Calculated properties

Within r2SCAN, Sc5MoRu6 (Immm) is found to have a g(E_F) of 0.45 per eV per atom.